- niobium platinum selenide (Nb2PtSe6) (C2/m): DFT-r2SCAN superconducting gap variation over the Fermi surface (r2SCAN) 132 %, ξ_clean (r²SCAN) 229 nm, clean-limit London penetration depth (r2SCAN) 126 nm, λep⟨(ħω)²⟩ with the r²SCAN functional 80 meV², logarithmic average phonon frequency ω_log in r2SCAN 5.8 meV